First-principles data

At the r2SCAN, of the electrons alone level, AlNb(CN2)4 (P2/c) shows a n_max − n_min of 0.595 and an optical refractive index of 2.150.